Computed values

Crystal; Symmetry; Theory; Result
rhombohedral La₂NiRh₃; R3̄m; DFT-r2SCAN; "energy above hull 0.0 meV/atom; cohesive energy 5.46 eV/atom; states at Fermi level 0.52 per eV per atom; unenhanced Sommerfeld coefficient 7.32 mJ/(mol K²); density 9.91 g/cm³"
tetragonal La₂RuCu₃Sn₄; P4̄m2; DFT-r2SCAN; "energy above hull 53 meV/atom; cohesive energy 4.33 eV/atom; states at Fermi level 0.39 per eV per atom; unenhanced Sommerfeld coefficient 9.3 mJ/(mol K²); density 8.00 g/cm³; formation energy with spin-orbit coupling -0.443 eV/atom"
monoclinic Sr₃Ag₄Sn₂; C2/m; DFT-r2SCAN; "energy above hull 68 meV/atom; cohesive energy 3.01 eV/atom; states at Fermi level 0.59 per eV per atom; unenhanced Sommerfeld coefficient 12.51 mJ/(mol K²); density 6.25 g/cm³; formation energy with spin-orbit coupling -0.414 eV/atom"
tetragonal Ti₅Ir₄In; P4/mmm; DFT-r2SCAN; "energy above hull 22 meV/atom; cohesive energy 6.24 eV/atom; states at Fermi level 0.58 per eV per atom; unenhanced Sommerfeld coefficient 13.7 mJ/(mol K²); density 11.81 g/cm³; formation energy with spin-orbit coupling -0.804 eV/atom"
triclinic Sr₈Al₃; P1̄; DFT-r2SCAN; "energy above hull 30 meV/atom; cohesive energy 2.40 eV/atom; states at Fermi level 0.21 per eV per atom; unenhanced Sommerfeld coefficient 5.4 mJ/(mol K²); density 2.99 g/cm³"
cubic Mg₃TiIr₂; Fd3̄m; DFT-r2SCAN; "energy above hull 0.0 meV/atom; cohesive energy 4.60 eV/atom; states at Fermi level 0.40 per eV per atom; unenhanced Sommerfeld coefficient 5.70 mJ/(mol K²); density 7.99 g/cm³; formation energy with spin-orbit coupling -0.577 eV/atom"
orthorhombic LuIrGe; Pnma; DFT-r2SCAN; "energy above hull 0.0 meV/atom; cohesive energy 6.13 eV/atom; states at Fermi level 0.28 per eV per atom; unenhanced Sommerfeld coefficient 1.95 mJ/(mol K²); density 13.7 g/cm³; formation energy with spin-orbit coupling -1.013 eV/atom"
tetragonal La₅Mg₄Ga₄; I4/m; DFT-r2SCAN; "energy above hull 49 meV/atom; cohesive energy 3.37 eV/atom; states at Fermi level 0.63 per eV per atom; unenhanced Sommerfeld coefficient 19.2 mJ/(mol K²); density 5.13 g/cm³"